Calculations on orthorhombic AgCrS4Sn (space group Imma) with r²SCAN yield a critical temperature for antiferromagnetic order of 101 K, a magnetic transition temperature (MFA) of 154 K, a Curie-Weiss temperature θ_CW of 18 K, a magnon bandwidth W of 45 meV, a highest magnon speed of 9.3 km s⁻¹ and a velocity of the slowest spin waves of 6.4 km s⁻¹.
Calculations on tetragonal CaPt4Sb4Sr (space group P4mm) (SL with (m, n) = (1, 1)) with r²SCAN yield a formation energy of -0.82 eV per atom.
Calculations on rhombohedral AuNiPt2 (space group R-3m) with r²SCAN yield a real part of the dielectric function at 633 nm of -14 and an ε_2 at 633 nm of 19.
With r2SCAN with HSE06 band edges, we obtain for the point defect V_O in double perovskite Ba2NbO6Tm (optimal growth conditions for forming the defect) (remark: further charges may be stable) an E_f(q = +2, E_F = E_VBM) of -5.98 eV, an E_f(q = +1, E_F = E_VBM) of -2.62 eV and an E_f(q = 0, E_F = E_VBM) of 1.52 eV.